Simulation summary

Formula, Symmetry, Functional, Remark, Result
CaZn, "Pm-3m, #221", DFT-LDA, -, conventional cell volume 44.48 Å³; number of atoms in the cell 2
PdRu3Ge4, Pm, PET-OMat-S (machine-learned potential), -, conventional cell volume 122.8 Å³; number of formula units Z 1
Ba2PbSnO6, "P4/mmm, #123", DFT (PBE), -, conventional cell volume (Z = 1) 156.4 Å³; volume per atom 15.64 Å³
RbSr2AsI2, "P-6m2, #187", PET-OMAD-S (machine-learned potential), -, conventional cell volume 227.7 Å³; number of formula units Z 1; volume per atom 37.95 Å³
MnScO3, "R3, #146", r²SCAN+U, -, conventional cell volume (hexagonal axes) 326.4 Å³; number of atoms in the cell 30; volume per atom 10.88 Å³
SrTiF5, "P21/c, #14", r²SCAN+U, -, conventional cell volume (56 atoms) 767.8 Å³
VZnAl2, "I-4m2, #119", WC, -, conventional cell volume (8 atoms) 112.9 Å³; volume per atom 14.11 Å³
Hf2Mg2C, R-3m, hybrid DFT (HSE06), -, conventional cell volume (hexagonal axes) 297.9 Å³; number of formula units Z 3
In2Te3 (indium(III) telluride), "Imm2, #44", r²SCAN+rVV10, -, conventional cell volume 360.3 Å³; number of atoms in the cell 10
CoAg2Al2, "R3m, #160", DFT (PBEsol), -, "conventional cell volume (hexagonal axes, 15 atoms) 221.3 Å³"
Li3BiS4, "I-42m, #121", PET-MAD-S 1.6 (machine-learned potential), -, conventional cell volume (Z = 2) 360.3 Å³
TiTaN, "P4/nmm, #129", mBEEF, -, conventional cell volume 74.64 Å³; number of atoms in the cell 6; volume per atom 12.44 Å³
MnFePtNi5, P4/mmm, MACE-MPA-0 (machine-learned potential), -, conventional cell volume 96.06 Å³; number of formula units Z 1
PbTe (lead telluride), "P63/mmc, #194", DFT (r2SCAN), -, conventional cell volume 141.8 Å³; number of atoms in the cell 4; volume per atom 35.45 Å³
FeIr2, "Cmmm, #65", DFT (r2SCAN), -, conventional cell volume (Z = 4) 163.8 Å³
Ni6Zn2C, "Fm-3m, #225", MS-PBEl, -, conventional cell volume (Z = 4) 379.4 Å³
RbAu (rubidium auride), "F-43m, #216", r²SCAN+rVV10, -, conventional cell volume (Z = 4) 453.0 Å³
PtCu2, "Fd-3m, #227", PET-OMAD-S (machine-learned potential), -, conventional cell volume 297.7 Å³; number of atoms in the cell 24
BaNi2Si2O7, "I4/mmm, #139", hybrid DFT (HSE06), not the ground state, conventional cell volume (24 atoms) 236.7 Å³
V3Cr3Si2, R32, SevenNet-0 (machine-learned potential), -, "conventional cell volume (hexagonal axes, Z = 3) 292.1 Å³"
In3Al2P4As, Cm, DFT (PBEsol), -, conventional cell volume 476.5 Å³; number of atoms in the cell 20
zinc-blende FeO, F-43m, DFT-LDA, not the ground state, conventional cell volume 88.81 Å³; number of atoms in the cell 8; volume per atom 11.10 Å³
Na2ThAs2, P-3m1, PET-OMat-S (machine-learned potential), -, conventional cell volume (5 atoms) 133.9 Å³; volume per atom 26.79 Å³
GeSiAs2O, "Cc, #9", DFT (PBEsol), -, conventional cell volume (Z = 4) 408.0 Å³; volume per atom 20.40 Å³
Cd2TeSe, P4mm, rVV10, -, conventional cell volume 113.7 Å³; number of formula units Z 1
Cu3Ni4Ge2, "P-3m1, #164", hybrid DFT (HSE06), -, conventional cell volume (9 atoms) 103.8 Å³
Ge4Sn2S4TeSe, "Cm, #8", SOGGA, -, conventional cell volume 521.7 Å³; number of atoms in the cell 24
GeTi2SiSb2, P-4m2, hybrid DFT (HSE06), -, conventional cell volume (6 atoms) 108.3 Å³
RbKAu2C4, "I4/mmm, #139", TM, -, conventional cell volume 386.5 Å³; number of atoms in the cell 16
YScIn2N4, P2/m, DFT (PBE), -, conventional cell volume (Z = 1) 105.8 Å³
Ag2PbZrS4, "C2/m, #12", DFT (PBEsol), -, conventional cell volume (16 atoms) 353.1 Å³
CaPaV2O8, "I-4m2, #119", DFT (r2SCAN), -, conventional cell volume (Z = 2) 324.2 Å³